{"formula": "orthorhombic Au2CdSiSe2Te2", "sg": "Fmm2", "xc": "hybrid DFT (HSE06)", "ΔHf [eV per atom]": -0.24}
{"formula": "monoclinic Cs3BP2", "sg": "C2/c", "case": "boron–cesium anti-site defect pair, charge: 0", "xc": "r2SCAN+rVV10", "remark": "ends as another defect, in which an exchanged atom lies far from the site that it was given", "site-exchange energy for two neighboring atoms [eV]": 3.92}
{"formula": "tetragonal V8Rh", "sg": "I4/mmm", "case": "-1.2% uniaxial deformation along [001]", "xc": "DFT (r2SCAN)", "average DOS within approximately ±0.2 eV of the Fermi level [states/eV per atom]": 1.126, "E_strain [meV per atom]": 1.336, "stress along the uniaxial loading direction (positive for tension) [GPa]": -2.191}
{"formula": "monoclinic ordered Rb0.5Li1.5Se", "sg": "C2/m", "xc": "DFT (r2SCAN)", "first-neighbor distance r(Li–Se) [Å]": 2.40, "first-neighbor distance r(Rb–Se) [Å]": 3.55}
{"formula": "monoclinic C4H16In2N2S7Sb2", "sg": "C2/c", "xc": "r2SCAN+rVV10", "number of electrons in occupied 5p states per In atom": 1.4, "normalized first moment of the occupied In 5p projected density of states about the VBM [eV]": -4.43, "number of electrons in occupied 5s states per Sb atom": 1.8, "normalized first moment of the occupied Sb 5s projected density of states about the VBM [eV]": -7.71, "number of electrons in occupied 5p states per Sb atom": 2.3, "normalized first moment of the occupied Sb 5p projected density of states about the VBM [eV]": -2.85}
{"formula": "orthorhombic Ba3Au4Ga4", "sg": "Immm", "xc": "DFT (r2SCAN)", "Ba-5d N(EF) per eV per Ba atom": 0.67, "Au-5d N(EF) per eV per Au atom": 0.096, "Ga-4s N(EF) per eV per Ga atom": 0.063, "Ga-4p N(EF) per eV per Ga atom": 0.85}
{"formula": "orthorhombic Y6AgSe4", "sg": "Cmcm", "xc": "r2SCAN+rVV10", "resistivity–mean free path product along the worst axis [×10⁻¹⁶ Ω m²]": 36.7}
{"formula": "rhombohedral Li4Sc3PaS8", "sg": "R-3m", "xc": "DFT (r2SCAN)", "resistivity–mean free path product along the worst axis [×10⁻¹⁶ Ω m²]": 46.5}
{"formula": "tetragonal Na6CuCl8", "sg": "I4/mmm", "xc": "DFT (r2SCAN)", "conduction-band density-of-states effective mass [mₑ]": 6.7, "effective density of states in the conduction band at room temperature [cm⁻³]": 4.3e+20, "CB1–CB2 separation within the CBM spin channel [eV]": 3.96, "hole effective mass [mₑ]": 4.6, "valence-band density-of-states effective mass [mₑ]": 4.7, "effective density of states in the valence band at room temperature [cm⁻³]": 2.6e+20}
{"formula": "orthorhombic Ba2F5", "sg": "Ibam", "xc": "DFT (r2SCAN)", "ΔHf [eV per atom]": -3.54}
{"formula": "tetragonal Cm2PoO2", "sg": "I4/mmm", "xc": "hybrid DFT (HSE06)", "computed min. direct gap [eV]": 1.86}
{"formula": "rhombohedral LiMn3Br8", "sg": "R-3m", "xc": "r2SCAN+U+rVV10", "net magnetization [μB/atom]": 1.17}
{"formula": "cubic Ca3AsN", "sg": "Pm-3m", "xc": "DFT (r2SCAN)", "remark": "without LO-TO splitting", "highest-frequency Γ mode without LO–TO splitting [cm-1]": 368}
{"formula": "monoclinic Na3Ca2WO6", "sg": "C2/m", "xc": "r2SCAN+U", "calcium electric field gradient (Vzz) [×10²¹ V/m²]": 2.72, "EFG asymmetry parameter η at the Ca site": 0.13, "magnitude of CQ(Ca) [MHz]": 2.68, "highest ν_NQR(Ca) [MHz]": 0.573, "tungsten electric field gradient (Vzz) [×10²¹ V/m²]": 2.93, "EFG asymmetry parameter η at the W site": 0.11}
{"formula": "monoclinic Mn3F8", "sg": "Cc", "xc": "hybrid DFT (HSE06)", "computed min. direct gap [eV]": 3.05}
{"formula": "SrNi2Ge2", "sg": "Fmmm", "xc": "rev-vdW-DF2", "computed electronic band gap [eV]": 0.00, "experiment": "SrNi2Ge2 (ThCr2Si2 type, I4/mmm): band gap 0 eV (a metal, no gap)"}